Mn$_5$GeSi$_2$ (space group Amm2, orthorhombic) / DFT-r2SCAN / G 81.0 GPa / Young modulus 204 GPa / ν 0.26 / mass per unit volume 6.41 g/cc / B 141 GPa / universal anisotropy index A^U 0.45
Sr2CoScAsO3 (space group P4/nmm) / DFT-r2SCAN / G 58 GPa / Young modulus 145 GPa